DFT results

Ba5P4 (Cmce, No. 64), Ba vacancy diffusion, ion charge: 2, path: the easiest that leads in all three directions / r2SCAN+rVV10 on a learned potential's paths / migration energy for three-dimensional diffusion 0.92 eV
AlTiN2 (P4/mmm, No. 123), N vacancy diffusion, path: the easiest that leads in all three directions / r2SCAN on a learned potential's paths / migration energy for three-dimensional diffusion 4.32 eV